DFT results

When cubic AlNdO3 is calculated with r²SCAN shifted to the HSE06 gap, the onset of direct absorption at 10 per μm is 6.20 eV, the direct absorption at 589 nm is 0.00 per μm and the efficiency of an ideal solar cell 0.5 μm thick by direct absorption is 0.0 %.
We ran DFT-r2SCAN on Sc3Te (P21/m) and found that its plasma frequency is 1.69 eV, its rms Fermi velocity is 2.28 ×10⁵ m/s, its resistivity times mean free path is 41.3 ×10⁻¹⁶ Ω m², its lowest plasma frequency is 0.90 eV, its highest plasma frequency is 2.59 eV and its resistivity times mean free path along best axis is 18.2 ×10⁻¹⁶ Ω m².
We ran r²SCAN+SOC on Ag3IrSc4 (P4/mmm) and found that its formation energy is -0.50 eV per atom.
We ran PET-OMat-S (machine-learned potential) on Ni2FeAlC (P4/mmm) and found that its bulk modulus is 208 GPa.
When AlMn3V2 (Cmmm) (+0.8% uniaxial strain along [100]) is calculated with DFT-r2SCAN (remark: doubtful), the longest distance from Mn to its first shell of neighbours is 3.043 Å and the mean transverse strain is -0.095 %.
When Rb4IO6 (R-3c) is calculated with DFT-r2SCAN, the computed band gap with spin-orbit coupling is 0.00 eV.
We ran DFT-r2SCAN on MgSc (Pmmn) and found that its formation energy is -0.03 eV per atom.
When CB electrons in GaSr6N5 (P63/mcm) is calculated with HSE06+SOC, the highest power factor over relaxation time (300 K) is 2.3 ×10¹⁰ W/(m K² s), the highest power factor over relaxation time (600 K) is 6.7 ×10¹⁰ W/(m K² s) and the highest power factor over relaxation time (900 K) is 12 ×10¹⁰ W/(m K² s).